Simulation summary

At the r2SCAN meta-GGA level, TlBAs2 (I-42d) shows a total magnetic moment per formula unit of 0.00 μ_B.